DFT (r2SCAN) run on orthorhombic LaAg₂In₃ (Immm, orthorhombic) finished: bulk resistivity times mean free path along the axis where the product is largest = 31.8 ×10⁻¹⁶ Ω m²
DFT (r2SCAN) run on CeIr2Si (I41/amd) finished: bulk resistivity times mean free path along the axis where the product is largest = 122 ×10⁻¹⁶ Ω m²
DFT (r2SCAN) run on tetragonal Cu₂PdSi (I4̄m2, tetragonal) finished: bulk resistivity times mean free path along the axis where the product is largest = 8.03 ×10⁻¹⁶ Ω m²
DFT (r2SCAN) run on Ca8NiAu2 (C2/m) finished: bulk resistivity times mean free path along the axis where the product is largest = 30.2 ×10⁻¹⁶ Ω m²
DFT (r2SCAN) run on orthorhombic La₂Ga₃Al₅ (Ibam, orthorhombic) finished: bulk resistivity times mean free path along the axis where the product is largest = 19.8 ×10⁻¹⁶ Ω m²
DFT (r2SCAN) run on tetragonal NpAm₄O₁₀ (I4/mmm, tetragonal) finished: bulk resistivity times mean free path along the axis where the product is largest = 82.0 ×10⁻¹⁶ Ω m², degree of transport spin polarisation = 100 %
DFT (r2SCAN) run on tetragonal Ni₉Ga₂As (P4/mmm, tetragonal) finished: bulk resistivity times mean free path along the axis where the product is largest = 153 ×10⁻¹⁶ Ω m²
DFT (r2SCAN) run on tetragonal Y₁₂In₃Al (P4/mmm, tetragonal) finished: bulk resistivity times mean free path along the axis where the product is largest = 32.6 ×10⁻¹⁶ Ω m², degree of transport spin polarisation = 5 %
DFT (r2SCAN) run on orthorhombic CaMg₆Ag₆ (Immm, orthorhombic) finished: bulk resistivity times mean free path along the axis where the product is largest = 14.7 ×10⁻¹⁶ Ω m²
DFT (r2SCAN) run on La2Ga2Sn (P4/mbm) finished: bulk resistivity times mean free path along the axis where the product is largest = 50.9 ×10⁻¹⁶ Ω m²
r2SCAN+rVV10 run on monoclinic Ba₃AuAs (C2/m, monoclinic) finished: bulk resistivity times mean free path along the axis where the product is largest = 53.4 ×10⁻¹⁶ Ω m², degree of transport spin polarisation = 8 %
DFT (r2SCAN) run on orthorhombic Ba₂Zn₃Sn (Fmmm, orthorhombic) finished: bulk resistivity times mean free path along the axis where the product is largest = 63.7 ×10⁻¹⁶ Ω m²
DFT (r2SCAN) run on orthorhombic La₂ZnScS₅ (Cmc2₁, orthorhombic) finished: bulk resistivity times mean free path along the axis where the product is largest = 444 ×10⁻¹⁶ Ω m²
DFT (r2SCAN) run on monoclinic Ca₂Rh₃Si₅ (C2/c, monoclinic) finished: bulk resistivity times mean free path along the axis where the product is largest = 52.5 ×10⁻¹⁶ Ω m²
r2SCAN+rVV10 run on tetragonal ScAgBi₂ (P4/nmm, tetragonal) finished: bulk resistivity times mean free path along the axis where the product is largest = 33.9 ×10⁻¹⁶ Ω m²
DFT (r2SCAN) run on La2RhGa2 (C2/m) finished: bulk resistivity times mean free path along the axis where the product is largest = 30.9 ×10⁻¹⁶ Ω m²